compound  symmetry  method  unit-cell volume (Z = 1) [Å³]  volume per atom [Å³]
Ca3Ag3As2Sb  P-62m  MS1  201.8  22.42